DFT-r2SCAN predicts that ThP (Fm-3m) has a root-mean-square Fermi velocity of 0.68 ×10⁶ m/s, an Allen–Dynes logarithmically averaged phonon energy of 15 meV, a coupling-weighted RMS phonon energy of 20 meV, a product λ⟨ω²⟩ of electron-phonon coupling strength and mean-square phonon energy of 150 meV², a λ-weighted median phonon energy of 12 meV and a phonon cutoff energy of 37 meV.

PBEsol+SOC gives SrRh2Sn2 (P4/nmm) a root-mean-square Fermi velocity of 0.47 ×10⁶ m/s, an Allen–Dynes logarithmically averaged phonon energy of 9.1 meV, a coupling-weighted RMS phonon energy of 12 meV, a product λ⟨ω²⟩ of electron-phonon coupling strength and mean-square phonon energy of 58 meV², a λ-weighted median phonon energy of 8.3 meV and a phonon cutoff energy of 27 meV.

DFT-r2SCAN predicts that CaIrGe3 (I4mm) has a root-mean-square Fermi velocity of 0.65 ×10⁶ m/s, an Allen–Dynes logarithmically averaged phonon energy of 13 meV, a coupling-weighted RMS phonon energy of 16 meV, a product λ⟨ω²⟩ of electron-phonon coupling strength and mean-square phonon energy of 130 meV², a λ-weighted median phonon energy of 14 meV and a phonon cutoff energy of 33 meV.

PBEsol+SOC gives YRu4Sn6 (I-42m) a root-mean-square Fermi velocity of 0.17 ×10⁶ m/s, an Allen–Dynes logarithmically averaged phonon energy of 13 meV, a coupling-weighted RMS phonon energy of 16 meV, a product λ⟨ω²⟩ of electron-phonon coupling strength and mean-square phonon energy of 100 meV², a λ-weighted median phonon energy of 13 meV and a phonon cutoff energy of 35 meV.

DFT-r2SCAN predicts that DyPtGa (Pnma) has a root-mean-square Fermi velocity of 0.51 ×10⁶ m/s, an Allen–Dynes logarithmically averaged phonon energy of 9.4 meV, a coupling-weighted RMS phonon energy of 12 meV, a product λ⟨ω²⟩ of electron-phonon coupling strength and mean-square phonon energy of 76 meV², a λ-weighted median phonon energy of 9.7 meV and a phonon cutoff energy of 25 meV.

DFT-r2SCAN gives Sr2PdPt3Al4 (P-4m2) a root-mean-square Fermi velocity of 0.58 ×10⁶ m/s, an Allen–Dynes logarithmically averaged phonon energy of 10 meV, a coupling-weighted RMS phonon energy of 17 meV, a product λ⟨ω²⟩ of electron-phonon coupling strength and mean-square phonon energy of 130 meV², a λ-weighted median phonon energy of 9.2 meV and a phonon cutoff energy of 39 meV.